Computed values

DFT-r2SCAN run on PrNi2B2C (space group I4/mmm) finished: temperature coefficient of resistance (TCR) at 300 K = 0.42 % per K, 77 K resistivity = 1.9 micro-ohm cm, ρ_wire (8 nm, 300 K, best of three axes) = 25 micro-ohm cm, current-weighted electron mean free path at 300 K = 7.9 nm, Drude lifetime τ_D at T = 300 K = 13 fs, electronic thermal conductivity κ_e at 300 K estimated using the Wiedemann-Franz law = 45 W/m-K
DFT-r2SCAN run on Cu2MgSc3 (space group P4/mmm) finished: temperature coefficient of resistance (TCR) at 300 K = 0.35 % per K, 77 K resistivity = 8.1 micro-ohm cm, ρ_wire (8 nm, 300 K, best of three axes) = 47 micro-ohm cm, current-weighted electron mean free path at 300 K = 4.2 nm, Drude lifetime τ_D at T = 300 K = 7.2 fs, electronic thermal conductivity κ_e at 300 K estimated using the Wiedemann-Franz law = 19 W/m-K